Formula  Symmetry  Method  Result
CuAl3  P-3m1  vdW-DF-cx  unit-cell volume 59.25 Å³; number of atoms in the cell 4; volume per atom 14.81 Å³
chalcopyrite CdGeAs2  I-42d  PBEsol  unit-cell volume (Z = 4) 401.0 Å³; volume per atom 25.06 Å³
VAu  P2/m  vdW-DF3-opt1  unit-cell volume (6 atoms) 89.82 Å³
AgCaSi  #44  r²SCAN  unit-cell volume (Z = 4) 246.2 Å³
griceite (LiF)  -  PBEsol  unit-cell volume 64.13 Å³; number of formula units Z 4; volume per atom 8.017 Å³
Zr₃O₇  #71  r²SCAN+rVV10  unit-cell volume 218.4 Å³; number of atoms in the cell 20
Ba₄SiBr₄  #2  r²SCAN  unit-cell volume (9 atoms) 395.3 Å³
BiPt₂SbSe₂  #6  r²SCAN  unit-cell volume 139.4 Å³; number of atoms in the cell 6
TaU₂S₆  #14  r²SCAN  unit-cell volume (Z = 2) 392.9 Å³
orthorhombic LuLaO₃  -  r²SCAN  unit-cell volume (Z = 4) 293.9 Å³
Cs₂HF₂Br  #123  r²SCAN  unit-cell volume 157.7 Å³; number of atoms in the cell 6
GaInTe  #156  r²SCAN  unit-cell volume (Z = 1) 82.59 Å³; volume per atom 27.53 Å³